| crystal | space group | system | theory | result |
|---|---|---|---|---|
| PbIn2O4 | Fd-3m, No. 227 | at the lattice parameters of CaIn2O4 | DFT-HSE06 | calculated band gap 3.18 eV |
| Sn2SSe3 | Cm, No. 8 | 2D sheet, 1 monolayer | rVV10 | cleavage energy 0.37 J/m2 |
| Na2SiAs2 | Ibam, No. 72 | - | DFT-HSE06 | calculated band gap 1.29 eV |
| Ni3Ga2Al | P4/mmm | - | DFT-r2SCAN | interband ε2 (3 eV) 9.0; interband ε2 (5 eV) 7.4 |